Computed values

Task: estimate the AM05 result for Hg (elemental mercury) [P6/mmm].
Answer: cell volume (3 atoms) 75.22 Å³

Q: What does HSE06 give for Ca3Sc2Si3O12 (calcium scandium silicate) [Ia-3d]?
A: The unit cell volume is 1838 Å³ and the number of atoms in the cell is 160.